1. Cr4ZnGaC2 in P-6m2: r²SCAN energy above the convex hull 39 meV atom⁻¹, crystal binding energy relative to isolated atoms 4.22 eV atom⁻¹, density of states at the Fermi level 0.30 per eV per atom, bare Sommerfeld coefficient 5.60 mJ/(mol K²), crystallographic density D<sub>x</sub> 6.38 g cm⁻³